DFT results

According to GFN1-xTB (tight binding), Ga₃AlN₄ (Pmc2₁) has a unit cell volume of 204.9 Å³, a number of formula units Z of 2 and a volume per atom of 12.80 Å³.
According to PET-OMat-S (machine-learned potential), TaPt₂ (Cmcm) (remark: doubtful) has a cell volume V (Z = 4) of 197.3 Å³.
At the r2SCAN meta-GGA level, CsCl-type HoZn shows a unit cell volume of 43.96 Å³ and a number of formula units Z of 1.
At the DFT (PBEsol) level, zinc selenide (Cmc2₁) shows a cell volume V of 179.4 Å³ and a number of atoms in the cell of 8.